TbTaO4 [C2/c], interstitial Tb, in the growth that favours it most by r²SCAN with HSE06 band edges (remark: further charges may be stable) => ΔHf (EF = E_VBM + Eg/2) 2.54 eV
NiFe5Cr2 [I4/mmm] by r²SCAN+rVV10 (remark: doubtful) => net magnetization 0.71 μB/atom
ordered ZnSiAs1.5P0.5 [C2], substitutional Eu impurity at the Zn site (Eu_Zn) by r²SCAN with HSE06 band edges => zero-phonon energy for electron capture at a centre of charge +1 1.32 eV, lattice relaxation energy for electron capture by the +1 charge state 0.14 eV, mean phonon energy of the q → q − 1 electron-capture transition with q = +1 26 meV, classical CC-diagram barrier to nonradiative electron trapping by a defect of charge +1 2.39 eV, emission peak energy for radiative electron capture in charge state +1 1.18 eV, full width at half maximum of the emission band at room temperature for electron capture at charge +1 0.21 eV
MgZn7O8 [P3m1] by r²SCAN+rVV10 => V/N 11.8 Å³ per atom
o-HfO2 [Pca21], substitutional In impurity at the Hf site (In_Hf) by HSE06 (remark: further charges may be stable) => (-1/+1) transition level above the valence band 0.79 eV, (-1/+1) transition level below the conduction band 5.29 eV
ordered LaSbO2I1.5Br0.5 [I4mm] by optB88-vdW => V/N 24.7 Å³ per atom
Cl [Cmce] by MGGAC (remark: doubtful) => hole conductivity effective mass (directional harmonic mean) 4.003 m_0
Cu4Nb5Si4(100) surface [I4/m], top layer Nb, then Si and, on the other side, top layer Si, then Cu by r²SCAN => mean surface energy γ 2.69 J m-2, directionally averaged mean tensile surface stress f 1.7 N/m
Sc4Sr3O9 [R3], substitutional Y impurity at the Sr site (Y_Sr) (site 3 of 3), substituted fraction x = 1/6 by r²SCAN => lattice constant a 5.641 Å, c 23.69 Å, average bond length at the dopant site (3 nearest neighbors) 2.255 Å, volume change per atom -0.712 %
AuCuF5 [P-1] by r²SCAN => hole effective mass at 4° from the b axis 4.3 m_0, hole effective mass at 8° from the normal to the ab plane 17 m_0
Ti2Ni4Zn3 [C2/m] by r²SCAN => C11 267 GPa, C12 158 GPa, C13 85.0 GPa, C22 206 GPa, C23 140 GPa, C33 255 GPa
amorphous Ge34Se41Te25 by r²SCAN with HSE06's shift (remark: a learned potential made the glass) => n (λ = 1550 nm) 3.212